First-principles data

Compound	Space group	Theory	Remark	Result
hexagonal BaAu5	P6/mmm, #191	MACE-MPA-0 (machine-learned potential)	-	unit cell volume (Z = 1) 137.8 Å³; volume per atom 22.97 Å³
orthorhombic Ba3Ag9Ga2	Immm, #71	r2SCAN	-	unit cell volume 674.0 Å³; number of atoms in the cell 28; volume per atom 24.07 Å³
orthorhombic TlIn3Br4	Cmmm, #65	r2SCAN	-	unit cell volume 586.2 Å³; number of formula units Z 2; volume per atom 36.64 Å³
monoclinic TaMo5N6	C2/m, #12	PET-OMat-S (machine-learned potential)	-	volume of the unit cell 244.5 Å³; number of formula units Z 2; volume per atom 10.19 Å³
triclinic HfTi2Si3O12	P1, #1	MACE-MPA-0 (machine-learned potential)	-	unit cell volume (18 atoms) 305.5 Å³
CsMo2O4F5	C2/c	HSE06+D3	-	volume of the unit cell 817.4 Å³; number of formula units Z 4
CaPt4Sn12	Im-3	r2SCAN	-	unit cell volume (34 atoms) 848.0 Å³
NbN	Fm-3m	HSE06	-	volume of the conventional unit cell 84.00 Å³; number of atoms in the cell 8
hexagonal Hf3Nb2As3	P6_3/mcm, #193	r2SCAN	-	unit-cell volume (16 atoms) 286.7 Å³; volume per atom 17.92 Å³
tetragonal Pb2CdBi2	I4/mmm, #139	PBEsol	-	cell volume V 347.4 Å³; number of atoms in the cell 10
trigonal TiNb3C2	P3m1, #156	HISS	-	cell volume V (6 atoms) 81.23 Å³
rhombohedral Pd3Zn2Al2	R-3m, #166	MACE-MPA-0 (machine-learned potential)	-	volume of the unit cell (hexagonal axes) 330.3 Å³; number of atoms in the cell 21; volume per atom 15.73 Å³
orthorhombic IrCu2Al4	Cmmm, #65	MACE-MPA-0 (machine-learned potential)	-	conventional cell volume 204.4 Å³; number of atoms in the cell 14
tetragonal BaNi2AsP	I4mm, #107	r2SCAN	-	cell volume V 191.9 Å³; number of formula units Z 2; volume per atom 19.19 Å³
rhombohedral Cd2MnUO6	R3, #146	r2SCAN+U	-	cell volume V (hexagonal axes) 407.4 Å³; number of atoms in the cell 30; volume per atom 13.58 Å³
monoclinic ordered ZnSe0.5Te0.5	Cm, #8	r2SCAN	-	cell volume (16 atoms) 408.7 Å³
Sr3CuAg2As3	R32	r2SCAN+D3(BJ)	-	conventional cell volume (hexagonal axes, Z = 3) 643.4 Å³; volume per atom 23.83 Å³
spinel MnFe2O4	Fd-3m, #227	PBE	not the ground state; doubtful	conventional cell volume (Z = 8) 601.0 Å³
scheelite-type ScVO4	I4_1/a, #88	SevenNet-0+D3(BJ) (machine-learned potential)	-	unit cell volume 254.5 Å³; number of atoms in the cell 24
tetragonal TaNi4Bi	P4/nmm, #129	r2SCAN	-	unit cell volume 185.0 Å³; number of formula units Z 2
rhombohedral Cd5Hg3Se6Te2	R3m, #160	r2SCAN	-	volume of the unit cell (hexagonal axes, 48 atoms) 1470 Å³
tetragonal Ru4AuGa5	P4/mmm, #123	PET-MAD-S 1.6 (machine-learned potential)	-	cell volume V 140.1 Å³; number of atoms in the cell 10; volume per atom 14.01 Å³
orthorhombic SrMgF4	Cmc2_1, #36	r2SCAN	-	unit-cell volume (Z = 4) 318.5 Å³; volume per atom 13.27 Å³
orthorhombic Mo6Ag	Fmmm, #69	PBEsol	-	unit cell volume 434.2 Å³; number of atoms in the cell 28